Simulation summary

According to DFT-r2SCAN, Ca₂MgPd₂ [Immm, #71] has a cell volume of 227.0 Å³ and a number of atoms in the cell of 10.